BaHBrCl [Pm, monoclinic] was studied in r²SCAN+D4, where its unit-cell volume (8 atoms) equals 214.8 Å³.